Compound & Symmetry & Method & B$_{0}$ [GPa] \\
\hline
BaMn$_{2}$O$_{4}$ & #57 & r²SCAN+U & 82 \\